First-principles data

- FeRh₅ [C2/m, No. 12]: r²SCAN with spin–orbit coupling magnetic anisotropy constant 0.89 MJ/m³, magnetic anisotropy energy 0.45 meV per magnetic atom
- Ca₃MnO₄ [C2/m, No. 12]: r²SCAN with spin–orbit coupling magnetic anisotropy constant 0.013 MJ/m³, magnetic anisotropy energy 0.0086 meV per magnetic atom
- GaMnPdPt [I4̄m2, No. 119]: r²SCAN with spin–orbit coupling magnetic anisotropy constant 4.94 MJ/m³, magnetic anisotropy energy 1.8 meV per magnetic atom
- IrO₆ScTi [P3̄1c, No. 163]: r²SCAN with spin–orbit coupling (remark: may be wrong, to judge by measurements) magnetic anisotropy constant 40.4 MJ/m³, magnetic anisotropy energy 25 meV per magnetic atom
- KMnScTe₃ [Cmcm, No. 63]: r²SCAN with spin–orbit coupling magnetic anisotropy constant 0.12 MJ/m³, magnetic anisotropy energy 0.14 meV per magnetic atom
- O₇P₂VZn [P1̄, No. 2]: r²SCAN with spin–orbit coupling magnetic anisotropy constant 0.034 MJ/m³, magnetic anisotropy energy 0.026 meV per magnetic atom
- FeCo3 [Immm]: r²SCAN with spin–orbit coupling magnetic anisotropy constant 0.14 MJ/m³, magnetic anisotropy field 0.16 T, magnetic hardness parameter 0.19, bound on the energy product 260 kJ/m³, spin magnetisation 2.24 T
- CoTa₂V₃ [R3̄m, No. 166]: r²SCAN with spin–orbit coupling magnetic anisotropy constant 2.31 MJ/m³, magnetic anisotropy energy 1.2 meV per magnetic atom, magnetic anisotropy field 27 T, magnetic hardness parameter 8.06, bound on the energy product 9 kJ/m³, spin magnetisation 0.21 T
- Ag₃Cl₈MnNa₃ [R3̄m, No. 166]: r²SCAN with spin–orbit coupling magnetic anisotropy constant 0.0023 MJ/m³, magnetic anisotropy energy 0.0049 meV per magnetic atom
- Al₃FeRu₂ [P4/mmm, No. 123]: r²SCAN with spin–orbit coupling magnetic anisotropy constant -1.09 MJ/m³, magnetic anisotropy energy -0.54 meV per magnetic atom
- Mn₂NiTe₄ [C2/m, No. 12]: r²SCAN with spin–orbit coupling magnetic anisotropy constant 0.65 MJ/m³, magnetic anisotropy energy 0.22 meV per magnetic atom, magnetic anisotropy field 3.7 T, magnetic hardness parameter 2.03, bound on the energy product 39 kJ/m³, spin magnetisation 0.44 T
- FeNb₂W [P4/mmm, No. 123]: r²SCAN with spin–orbit coupling magnetic anisotropy constant 1.15 MJ/m³, magnetic anisotropy energy 0.46 meV per magnetic atom, magnetic anisotropy field 13 T, magnetic hardness parameter 5.42, bound on the energy product 10 kJ/m³, spin magnetisation 0.22 T